First-principles data

Task: estimate the r²SCAN result for a neutral N vacancy defect (VN) in Mg<sub>2</sub>InN (space group P6<sub>3</sub>/mmc) (N-rich).
Answer: energy of formation 2.33 eV

Task: estimate the r²SCAN+rVV10 result for a neutral Mn vacancy defect (VMn) in Ti<sub>3</sub>MnRh<sub>2</sub> (space group P4/mmm) (24 atoms per supercell, pure elements as reference).
Answer: energy of formation 1.76 eV

Task: estimate the SevenNet-0 (machine-learned potential) result for a neutral N vacancy defect (VN) (next to 3 W and 3 Zr) in ZrNbW<sub>2</sub>N<sub>4</sub> (space group P-6m2) (32 atoms per supercell, pure elements as reference).
Answer: energy of formation 1.35 eV

Q: What does MACE-MPA-0 (machine-learned potential) give for a neutral Na vacancy defect (VNa) in RbNaO (space group P4/nmm) (24 atoms per supercell, pure elements as reference)?
A: The energy of formation is 1.01 eV.

Q: What does GGA-PBEsol give for a neutral Se-on-Te antisite in LaAgSeTe (space group P21/c) (32-atom cell, from the pure elements)?
A: The energy of formation is -0.28 eV.

Q: What does r²SCAN+SOC give for a neutral Ga vacancy in TiPt2Ga (space group Pmmn) (32-atom cell, from the pure elements) (remark: doubtful: it includes the strain energy of another functional's geometry)?
A: The energy of formation is 1.13 eV.

Q: What does MACE-MPA-0+D3(BJ) (machine-learned potential) give for a neutral P vacancy defect (VP) (site 4 of 7) in Al<sub>6</sub>BP<sub>7</sub> (space group R3m) (56 atoms per supercell, pure elements as reference)?
A: The energy of formation is 3.17 eV.

Task: estimate the r²SCAN result for a neutral Ga vacancy defect (VGa) in ordered In<sub>0.5</sub>Ga<sub>0.5</sub>F<sub>3</sub> (space group R-3) (Ga-rich).
Answer: energy of formation 14.79 eV

Task: estimate the r²SCAN+U result for a neutral missing Ni atom in double perovskite La₂NiRuO₆ (Ni-rich).
Answer: energy of formation 1.23 eV

Task: estimate the r²SCAN+rVV10 result for a neutral Cu vacancy in Cu2WTe4 (space group P-42c) (Cu-rich).
Answer: energy of formation 0.96 eV

Task: estimate the r²SCAN result for a neutral H interstitial (H<sub>i</sub>) in Ti<sub>6</sub>TaAlC<sub>4</sub> (space group P-6m2) (48 atoms per supercell, pure elements as reference).
Answer: energy of formation -0.75 eV

Q: What does LDA give for a neutral As antisite on the Be site (AsBe) in SrBeAsH (space group P4/nmm) (32 atoms per supercell, pure elements as reference) (remark: doubtful: it includes the strain energy of another functional's geometry)?
A: The energy of formation is 2.63 eV.

Q: What does MACE-MPA-0 (machine-learned potential) give for a neutral Ti vacancy in TiZrCN (space group R3m) (28-atom cell, from the pure elements)?
A: The energy of formation is 5.57 eV.

Task: estimate the r²SCAN result for a neutral As interstitial in InGa6AsSb6 (space group P1) (42-atom cell, from the pure elements).
Answer: energy of formation 2.04 eV

Q: What does GGA-PBEsol give for a neutral P vacancy defect (VP) in Y<sub>2</sub>Rh<sub>5</sub>P<sub>2</sub> (space group P4/mmm) (36 atoms per supercell, pure elements as reference)?
A: The energy of formation is 4.05 eV.

Q: What does r²SCAN give for a neutral O vacancy defect (Va<sub>O</sub>) in ziesite (Cu<sub>2</sub>V<sub>2</sub>O<sub>7</sub>) (O-rich)?
A: The energy of formation is 2.29 eV.